Computed values

formula; space group; system; theory; remark; result
Li₂CuHgCl₆; P1; -; HSE06; -; "computed lowest direct bandgap 2.79 eV; computed electronic band gap E_g with SOC included 2.72 eV"
Y₆MoO₁₂; R3̄; -; r2SCAN; -; static dielectric constant 27.6
Sn4SSeTe2; R-3m; -; vdW-DF2; -; computed smallest direct gap 0.280 eV
Sr₄AuIn; C2/c; -; r2SCAN; -; formation energy per atom -0.46 eV per atom
Ta2NbRh3; Pmma; -; r2SCAN; -; product of resistivity and electron mean free path along the least favourable axis 13.5 ×10⁻¹⁶ Ω m²
Ca2GaN; Cmcm; -; r2SCAN; -; "zz component of the Ga electric-field-gradient tensor in its principal axis system 9.59 ×10²¹ V/m²; (V_xx − V_yy)/V_zz at the Ga site 0.53; absolute value of eQV_zz/h at the gallium nucleus 39.6 MHz; maximum gallium nuclear quadrupole resonance (NQR) frequency 20.7 MHz; zz component of the N electric-field-gradient tensor in its principal axis system -0.81 ×10²¹ V/m²; (V_xx − V_yy)/V_zz at the N site 0.17"
CaIrPdSn₂; P4/nmm; -; r2SCAN; -; "zz component of the Ca electric-field-gradient tensor in its principal axis system 1.07 ×10²¹ V/m²; (V_xx − V_yy)/V_zz at the Ca site 0.00; absolute value of eQV_zz/h at the calcium nucleus 1.06 MHz; maximum calcium nuclear quadrupole resonance (NQR) frequency 0.227 MHz; zz component of the Pd electric-field-gradient tensor in its principal axis system 6.46 ×10²¹ V/m²; (V_xx − V_yy)/V_zz at the Pd site 0.00"
CaTiPt2Zn; I-4m2; -; r2SCAN; -; "mean net atomic charge of Ca from Bader analysis 1.44 e; mean net atomic charge of Ti from Bader analysis 1.48 e; mean net atomic charge of Pt from Bader analysis -1.56 e; mean net atomic charge of Zn from Bader analysis 0.21 e"
zircon-type HfSiO₄; -; Al–N defect pair (Al_Si–N_O); r2SCAN; -; "complex binding energy for Al_Si⁻ + N_O⁴⁺ → (Al_Si–N_O)³⁺ (positive = bound) 4.15 eV; complex binding energy for Al_Si⁻ + N_O⁰ → (Al_Si–N_O)⁻ (positive = bound) -0.28 eV; complex binding energy for Al_Si⁻ + N_O⁻ → (Al_Si–N_O)²⁻ (positive = bound) -1.01 eV"
LaCu₂Ag; R3̄m; -; r2SCAN; -; "average Bader volume of La 23.6 Å^3; average Bader volume of Cu 17.8 Å^3; average Bader volume of Ag 21.7 Å^3"
BiIn₂GaSe₆; C2/c; -; r²SCAN+rVV10; -; "average Bader volume of Bi 25.3 Å^3; average Bader volume of In 19.8 Å^3; average Bader volume of Ga 15.2 Å^3; average Bader volume of Se 34.5 Å^3"
Zn2GeTe4; I-42m; -; r²SCAN and r²SCAN+rVV10; signs depend on the cell's orientation; "ionic contribution to the Pockels coefficient r41 0.04 pm/V; ionic contribution to the Pockels coefficient r63 -0.45 pm/V"
AtCl₃; Cmc2₁; -; r²SCAN+D3(BJ); -; computed E_g 1.57 eV
CdGaSbTe; R3m; at 600 K; r²SCAN+rVV10; -; "ω at 50% κ_ph accumulation 39 cm⁻¹; ω at 90% κ_ph accumulation 84 cm⁻¹"
TaO₂; I4₁/a; +4.5% shear strain between [110] and [001]; HSEsol; -; "hole effective mass m_h* harmonically averaged over directions 2.415 m₀; ΔE vs. the undeformed cell 7.581 meV atom⁻¹; tangential stress 4.688 GPa"
ZnSnₓSi₁₋ₓAs₂ (x = 0.5); I4̄2d; substitutionally disordered alloy; HSE06; -; computed E_g 1.33 eV
FeCo₄Mn; P3m1; -; r2SCAN; -; formation energy per atom 0.11 eV per atom
NH₂TeF₅; P2₁; -; r²SCAN+rVV10; -; computed E_g 3.45 eV
BPO₄; F4̄3m; -; PBEsol; -; static dielectric constant 5.0
YRhIn₄Ga; P4/mmm; -; r2SCAN; -; "hyperbolic bandwidth 0.00 eV; avg. Im ε_inter for λ from 800 to 2500 nm 33"
CaInF₅; C2/c; Sn-for-In substitution; r²SCAN with HSE06 band edges; -; "zero-phonon line energy E_ZPL for capture of a hole by the defect with charge -1 5.33 eV; lattice relaxation energy for hole capture by the -1 charge state 2.17 eV; average phonon energy ⟨ħω⟩ for hole trapping at a defect of charge -1 44 meV; peak photon energy emitted if hole capture by the -1 charge state is radiative 3.16 eV; FWHM at 300 K of the luminescence from hole capture by a centre of charge -1 0.87 eV"
La3Pd2Sn4; C2/m; -; r2SCAN; -; "lattice parameter a 11.69 Å; lattice parameter b 4.714 Å; c-axis length 9.043 Å; D_calc 7.643 g/cm^3; average nearest-neighbor distance 2.882 Å; ∠(a, c) of the conventional cell 105.5 deg"
Ca₃InP₃; Pnma; Ca-on-In antisite; HSE06; further charges may be stable; "charge-state transition level (0/-) referenced to the VBM 0.02 eV; charge-state transition level (0/-) under the CBM 1.66 eV"
Sr₂Hf₃O₈; C2/m; Cl-for-O substitution, site 4i at 0.4 0 0.54; r²SCAN with HSE06 band edges; further charges may be stable; "zero-phonon line energy E_ZPL for capture of a hole by the defect with charge 0 5.14 eV; lattice relaxation energy for hole capture by the 0 charge state 1.12 eV; average phonon energy ⟨ħω⟩ for hole trapping at a defect of charge 0 59 meV; Huang–Rhys factor (lower bound) for hole capture in the 0 charge state 19.0; classical activation energy for non-radiative capture of a hole by the defect with charge 0 3.59 eV; peak photon energy emitted if hole capture by the 0 charge state is radiative 4.02 eV"
Cd₂Al₂Se₃Te₂; P3̄m1; +3% biaxial strain in the (0001) plane, other dimensions held; PET-MAD-S 1.6+D3(BJ) (machine-learned potential); -; "ΔE vs. the undeformed cell 15.64 meV atom⁻¹; average in-plane stress (tensile positive) 2.921 GPa"
Cs₂KAs; F4̄3m; -; r2SCAN; -; V/N 39.7 Å^3/atom
Pd3CuAgSb; Pm; -; HSE06; -; computed E_g 0.00 eV
Hf₄Ir₇Ga₆; Im3̄m; -; r2SCAN; -; "absolute value of eQV_zz/h at the gallium nucleus 13.5 MHz; maximum gallium nuclear quadrupole resonance (NQR) frequency 6.76 MHz"
amorphous Si78La22 oxide; -; -; r²SCAN+rVV10; "a learned potential made the glass; this method failed its lab check; its conductivities tend to be low"; "Allen-Feldman thermal conductivity at 300 K 0.698 W m-1 K-1; thermal diffusivity κ/(ρc) at 300 K 0.381 mm²/s"
Mn₃Au₅; P4/mmm; -; r2SCAN; -; "rigidity modulus 34.0 GPa; Young's modulus 93.7 GPa; Poisson's ratio ν 0.38; D_calc 14.3 g/cm^3; modulus of hydrostatic compression 129 GPa; universal anisotropy 6.9"
Hf₃GaC; Cmcm; -; r2SCAN; -; "interband imaginary permittivity ε″ at 0.5 eV 37; interband imaginary permittivity ε″ at 0.75 eV 16; interband imaginary permittivity ε″ at 1 eV 13; interband imaginary permittivity ε″ at 1.25 eV 13; interband imaginary permittivity ε″ at 1.5 eV 14; interband imaginary permittivity ε″ at 2 eV 16"
SnGe5; C2221; B substituting for Ge (site 2 of 4), 1 in 20; LDA; -; energy of substitution 0.90 eV